Calculated properties

r²SCAN predicts that clinopyroxene magnesium metagermanate has an elastic constant C44 of 92.5 GPa, an elastic constant C55 of 73.3 GPa, an elastic constant C66 of 67.2 GPa, an elastic constant C15 of 24.0 GPa, an elastic constant C25 of 24.8 GPa and an elastic constant C35 of 5.3 GPa.
r2SCAN+rVV10 gives Pna21 MgSiN2(100) on R-3m RbErS2(10-11) an interface separation energy of 0.798 J m-2, a closest atomic contact across the interface of 2.26 angstrom and an interface dipole (ID) of 1.64 eV.
DFT-LDA gives In3Al2P4Sb (No. 160) (remark: doubtful: it includes the strain energy of another functional's geometry) a formation energy per atom of -0.27 eV atom⁻¹.
r²SCAN gives Al2S3 (R-3c) (at 600 K) a phonon thermal conductivity in the a direction inside one 100 nm grain of 4.0 W/(m·K), an intragrain lattice thermal conductivity along b for a grain size of 100 nm of 4.0 W/(m·K) and a lattice thermal conductivity along the c axis within a single 100 nm grain of 5.1 W/(m·K).
r2SCAN+U predicts that the (11-20) surface of CrZrSbO6 (No. 163) has a surface energy per unit area of 1.58 J m-2.
rVV10+U predicts that uranous-uranic oxide (No. 65) (started as Cmmm) (remark: doubtful) has a mean density of states in a window of roughly ±0.4 eV centred on EF of 0.794 states/eV per atom and a spin polarisation near the Fermi level of 22.74 %.
DD-RSH-CAM gives O on F's site in CaF2 (Fm-3m) a (+/2+) level relative to the valence band maximum of 3.51 eV, a (+/2+) level's depth below the conduction band minimum of 9.83 eV, a (0/+) level relative to the valence band maximum of 4.54 eV and a (0/+) level's depth below the conduction band minimum of 8.80 eV.
r²SCAN gives Mg7Pt2Au2 (Imm2) a magnetic moment per atom of 0.00 μ_B/atom.
r²SCAN predicts that YZr5In6 (Immm) has an elastic constant C44 of 76.6 GPa, an elastic constant C55 of 46.7 GPa and an elastic constant C66 of 76.9 GPa.
r2SCAN+U predicts that CaMg30VO32 (No. 123) has a magnitude of the V quadrupole coupling constant of 0.752 MHz and a max. NQR freq. (V) of 0.161 MHz.
r2SCAN+rVV10 predicts that Nb(110) [Im-3m]/B4C(010) [Cm] has a closest atomic contact across the interface of 2.15 angstrom.
r2SCAN+D3(BJ) gives TiWS2Se2 (No. 164) (+1% biaxial strain in the (0001) plane) a mean atomic volume of 20.2 A^3/atom.